GeO4Ti in I41md; r²SCAN; net magnetic moment 0.00 μB per formula unit